crystal & symmetry & theory & total magnetic moment per formula unit [μB] \\
\hline
tetragonal ferric antimonate & No. 109 & DFT-HSE06 & 0.00 \\
Rb2HgSnSe4 & I-42m & DFT-r2SCAN & 0.00 \\
triclinic FeSiF6 & No. 2 & r2SCAN+U & 0.00 \\
orthorhombic silicon(IV) oxide & No. 43 & r2SCAN0 & 0.00 \\